Simulation summary

Task: estimate the phonons alone in r²SCAN, at 300 K result for rhombohedral Zr4CN3 (R-3m).
Answer: mean free path of electrons at 300 K in r2SCAN 5.9 nm